Computed values

When Ag5 Bi1 Pd6 (Immm) is calculated with DFT-r2SCAN, the ⟨ε2^inter⟩ (800–2500 nm) is 40.
When La1 P1 Pd1 (P6_3/mmc) is calculated with DFT-r2SCAN, the ⟨ε2^inter⟩ (800–2500 nm) is 4.2.